We ran MVS on Al2BGaP4 in R3m, rhombohedral (+1.2% biaxial strain in the (0001) plane) and found that its calculated E_gap is 1.30 eV.
We ran r2SCAN+rVV10 on OTeZr in P4/nmm, tetragonal and found that its calculated E_gap is 0.84 eV.
We ran DFT (r2SCAN) on Au3Ga4GeLa2 in P-4m2, tetragonal and found that its calculated E_gap is 0.00 eV.
We ran rSCAN on Al7Co2Fe2 in C2/m, monoclinic and found that its calculated E_gap is 0.00 eV.
When MnWO4 in I-4m2 is calculated with hybrid DFT (HSE06), the calculated E_gap is 0.40 eV.
When CuSn2GaO4 in C2/m (+1% uniaxial strain along [001]) is calculated with hybrid DFT (HSE06), the calculated E_gap is 1.97 eV.
When F7InKTl in Amm2, orthorhombic is calculated with PBE0, the calculated E_gap is 5.42 eV.
We ran r2SCAN+rVV10 on C12H11I2N2ORh in P-1, triclinic and found that its calculated E_gap is 2.01 eV.
When Mg3Pd4Ga2 in P-3m1 (+1.2% biaxial strain in the (0001) plane) is calculated with HSE12, the calculated E_gap is 0.00 eV.
When CLa4Sn2 in I4/mmm, tetragonal is calculated with DFT (r2SCAN), the calculated E_gap is 0.00 eV.
When SmCo2Ge2 in I4/mmm is calculated with DFT-PBEsol (remark: 4f levels left out), the calculated E_gap is 0.00 eV.
When orthorhombic InS in Pnnm, orthorhombic is calculated with HSEsol, the calculated E_gap is 1.51 eV. As measured, it has a band gap of 1.9 eV (orthorhombic).
When As3Ga2In4N3 in P3m1, trigonal is calculated with DFT (r2SCAN), the calculated E_gap is 0.00 eV.
We ran DFT (r2SCAN) on Fe3MnTi2 in P6_3/mmc, hexagonal and found that its calculated E_gap is 0.00 eV.
We ran mBJ on Al5As3PSb in Imm2, orthorhombic (Imm2 order with 40% unlike pairs) and found that its calculated E_gap is 1.70 eV.
When Mg2O3Zn in Cc, monoclinic is calculated with DFT (r2SCAN), the calculated E_gap is 3.02 eV.